Compound, Symmetry, Theory, Result
RaPtP, P-6m2, r²SCAN, conventional cell volume (Z = 1) 76.50 Å³; volume per atom 25.50 Å³
Hg5S3Se2, I-4m2, Stillinger-Weber (force field), volume of the conventional unit cell 525.7 Å³; number of formula units Z 2
SnHfSc, P63/mmc, r²SCAN, unit cell volume (Z = 2) 129.7 Å³; volume per atom 21.61 Å³
MgTe2, Pnnm, r²SCAN, unit-cell volume 183.2 Å³; number of atoms in the cell 6
ordered ZnSe0.125S0.375Te0.5, I-4m2, GGA-PBEsol, conventional cell volume 761.6 Å³; number of atoms in the cell 32; volume per atom 23.80 Å³
VH4, Cccm, SCAN+rVV10, unit cell volume (20 atoms) 107.5 Å³
RhCrTlO4, C2/c, PBE+U, volume of the unit cell 815.9 Å³; number of atoms in the cell 56
Cu4ZnCaO6, Pmm2, GGA-PBE, cell volume 139.3 Å³; number of formula units Z 1